Calculated properties

When Pd2NiGa (Fm-3m) is calculated with DFT-r2SCAN, the magnetic moment per atom is 0.00 μ_B/atom.